First-principles data

Calculations on CeNi4Si (space group Cmmm) with r2SCAN meta-GGA yield a unit cell volume (Z = 2) of 162.2 Å³.

Calculations on BiNiO3 (space group R3c) with PET-OMAD-S (machine-learned potential) yield a unit cell volume (hexagonal axes) of 333.4 Å³, a number of atoms in the cell of 30 and a volume per atom of 11.11 Å³.

Calculations on tetragonal Ru₈Ge (space group I4/mmm) with DFT (PBEsol) yield a unit cell volume of 243.0 Å³ and a number of atoms in the cell of 18.

Calculations on orthorhombic VFeLiO₄ (space group Imma) with r2SCAN+U yield a unit cell volume of 289.8 Å³ and a number of formula units Z of 4.

With PET-OMat-S (machine-learned potential), we obtain for CoRhAl5 (space group R3m) a unit cell volume (hexagonal axes) of 308.4 Å³ and a number of formula units Z of 3.

Calculations on monoclinic CeLi₈C (space group C2/m) with r2SCAN meta-GGA yield a unit cell volume (80 atoms) of 1649 Å³.

Calculations on Ge2TeSe (space group R-3m) with HSE06 hybrid DFT yield a unit cell volume (hexagonal axes) of 290.8 Å³ and a number of atoms in the cell of 12.

With r2SCAN+rVV10, we obtain for triclinic BaK₂Br₆ (space group P1̄) a unit cell volume of 304.0 Å³ and a number of atoms in the cell of 9.

Calculations on γ-CuBr with PBEsol, at 300 K with vibrations, on the crystal relaxed again in that yield a unit cell volume of 176.2 Å³ and a number of atoms in the cell of 8.

Calculations on HgScAu (space group P63/mmc) with DFT (PBEsol) yield a unit cell volume of 115.6 Å³ and a number of formula units Z of 2.

With r2SCAN+rVV10, we obtain for LiGaTe2 (space group P3m1) a unit cell volume of 115.1 Å³ and a number of atoms in the cell of 4.

With PET-OMat-S (machine-learned potential), we obtain for trigonal AlGaN₂ (space group P3m1) a unit cell volume of 89.48 Å³ and a number of formula units Z of 2.

Calculations on rhombohedral AlTi₂C (space group R3̄m) with r2SCAN+SOC yield a unit cell volume (hexagonal axes) of 167.1 Å³, a number of atoms in the cell of 12 and a volume per atom of 13.93 Å³.

With DFT (PBEsol), we obtain for tetragonal LuSi₂NbO₈ (space group I4̄) a unit cell volume of 233.4 Å³, a number of atoms in the cell of 24 and a volume per atom of 9.726 Å³.

Calculations on tetragonal Cd₅SSe₄ (space group I4̄m2) with PET-OMAD-S (machine-learned potential) yield a unit cell volume of 548.6 Å³ and a number of atoms in the cell of 20.

With HSE06 hybrid DFT, we obtain for tetragonal Al₃NiPd₂ (space group P4/mmm) a unit cell volume (Z = 1) of 80.55 Å³ and a volume per atom of 13.42 Å³.

Calculations on Ba4CaO5 (space group I4/m) with rigid-ion Morse (force field) yield a unit cell volume of 385.5 Å³ and a number of formula units Z of 2.

Calculations on rhombohedral Zn₄BeS₄Te (space group R3m) with DFT (PBEsol) yield a unit cell volume (hexagonal axes, 30 atoms) of 594.4 Å³.

With r2SCAN+rVV10, we obtain for monoclinic TaCuFr₂S₄ (space group C2) a unit cell volume (16 atoms) of 498.7 Å³ and a volume per atom of 31.17 Å³.

With MEAM (force field), we obtain for rhombohedral NiPd (space group R3̄m) a unit cell volume (hexagonal axes, 12 atoms) of 157.0 Å³ and a volume per atom of 13.09 Å³.

Calculations on SiPN3 (space group Cc) with r2SCAN meta-GGA yield a unit cell volume of 224.4 Å³, a number of atoms in the cell of 20 and a volume per atom of 11.22 Å³.

With PET-OMat-S (machine-learned potential), we obtain for orthorhombic InCo₃Mg₂ (space group Cmmm) a unit cell volume of 172.3 Å³ and a number of atoms in the cell of 12.

With MACE-MPA-0 (machine-learned potential), we obtain for cubic Au₃AsSe₄ (space group P4̄3m) a unit cell volume of 214.1 Å³ and a number of formula units Z of 1.

Calculations on cotunnite-type SrH2 (space group Pnma) with PET-OMat-S (machine-learned potential) yield a unit cell volume of 179.4 Å³, a number of formula units Z of 4 and a volume per atom of 14.95 Å³.